Computed values

* MoO(PO4) (Cc): Boltzmann equation in r2SCAN+U (remark: without scattering by spins) lattice thermal conductivity anisotropy κ_max/κ_min at room temperature (r2SCAN+U, BTE) 2.21, lattice thermal conductivity along the least conductive direction at room temperature (BTE, r2SCAN+U) 3.30 W/(m·K), mean phonon thermal conductivity κ_ph at room temperature calculated using r2SCAN with a Hubbard U correction 5.11 W/(m·K)